Computed values

r²SCAN gives Ba1 La1 Mg1 O6 Ta1 (P21/m, #11) a cell volume (20 atoms) of 262.4 Å³.

r²SCAN gives LaGdAc2O6 (Pm) a unit cell volume of 168.5 Å³, a number of formula units Z of 1 and a volume per atom of 16.85 Å³.

PET-OMat-S (machine-learned potential) predicts that Cu3 Li1 Ni8 (P-3m1, #164) has a volume of the unit cell of 132.0 Å³ and a number of atoms in the cell of 12.

HSE06 predicts that ordered CdTe0.125S0.875 (F-43m, #216) has a conventional cell volume of 1701 Å³ and a number of atoms in the cell of 64.

r²SCAN gives K2 O8 P2 Te1 (P4bm, #100) a volume of the unit cell (Z = 2) of 412.6 Å³ and a volume per atom of 15.87 Å³.

PET-OMat-S+D3(BJ) (machine-learned potential) predicts that InGa3N4 (P3m1) has a volume of the conventional unit cell (8 atoms) of 100.2 Å³.

PBE+D3(BJ) gives Al1 B5 N6 (P-6m2, #187) a cell volume of 118.1 Å³ and a number of atoms in the cell of 12.

r²SCAN predicts that Mg3Au4Zn (P4/mmm) has a unit cell volume (8 atoms) of 136.0 Å³ and a volume per atom of 17.00 Å³.

MACE-MPA-0 (machine-learned potential) gives C1 Ge4 Pb1 Si4 (R3m, #160) a unit-cell volume (hexagonal axes, Z = 3) of 649.4 Å³ and a volume per atom of 21.65 Å³.

r²SCAN predicts that Cu1 S3 Sn1 Y1 (P21/m, #11) has a unit cell volume of 264.9 Å³ and a number of formula units Z of 2.

PBE gives polar lithium osmate a cell volume V (hexagonal axes, 30 atoms) of 300.6 Å³ and a volume per atom of 10.02 Å³.

r²SCAN predicts that TiVIr2 (Cmcm) has a unit cell volume (16 atoms) of 229.1 Å³.

HSE06+D3 gives CeNBr (P4/nmm) a volume of the unit cell (Z = 2) of 114.4 Å³.

PBEsol gives Cu2 Hf1 S4 Zn1 (P-42m, #111) a unit cell volume (8 atoms) of 153.8 Å³.

HSE06 predicts that Au1 F3 Lu2 S2 (R-3m, #166) has a unit cell volume (hexagonal axes) of 467.5 Å³ and a number of formula units Z of 3.

r²SCAN predicts that K2NaInSb2 (Cmce) has a cell volume (48 atoms) of 1632 Å³ and a volume per atom of 34.01 Å³.

PBEsol predicts that GeSiP2 (Cm) has a unit cell volume of 132.5 Å³ and a number of formula units Z of 2.

AM05 gives Ba2 Ga3 Si1 (P-6m2, #187) a conventional cell volume (Z = 1) of 163.1 Å³.

AM05 predicts that ordered PbZr0.5Ti0.5O3 (P4mm, #99) has a volume of the unit cell of 135.0 Å³ and a number of atoms in the cell of 10.

r²SCAN gives Be1 H4 Mg1 (Pnma, #62) a unit cell volume (Z = 4) of 218.4 Å³.

r²SCAN gives Co1 Fe1 Si1 Ti1 (F-43m, #216) a cell volume of 183.3 Å³ and a number of atoms in the cell of 16.

HSE06 gives Cu3 W1 (P63/mmc, #194) a conventional cell volume of 102.3 Å³ and a number of formula units Z of 2.

r²SCAN gives WCo2 (P63/mmc) a conventional cell volume of 145.9 Å³ and a number of atoms in the cell of 12.

r2SCAN+rVV10 gives C34H30O8 (P-1, #2) a unit cell volume (72 atoms) of 680.4 Å³.